Simulation summary

crystal & symmetry & theory & result \\
\hline
TiMoInC & P63mc & LAK & unit cell volume (Z = 2) 121.7 Å³; volume per atom 15.22 Å³ \\
GeBi2Te4 & R-3m & rVV10 & unit cell volume (hexagonal axes, Z = 3) 712.6 Å³; volume per atom 33.93 Å³ \\
intermetallic Y2MgAg5 & I4/mmm & DFT (r2SCAN) & unit cell volume (Z = 2) 332.8 Å³ \\
LaMo2Ge2C & P4/mmm & vdW-DF3-opt2 & unit cell volume (6 atoms) 101.0 Å³ \\
Y2S2Te & Immm & DFT-LDA & unit cell volume 282.3 Å³; number of atoms in the cell 10 \\
TaO5P & Pna21 & DFT (r2SCAN) & unit cell volume 406.0 Å³; number of formula units Z 4; volume per atom 14.50 Å³ \\
Zn3Cd3S2Te4 & P3m1 & Stillinger-Weber (force field) & unit cell volume (Z = 1) 333.5 Å³ \\
GaAlN2 & Pna21 & CHGNet 0.3.0 (machine-learned potential) & unit cell volume (16 atoms) 178.3 Å³ \\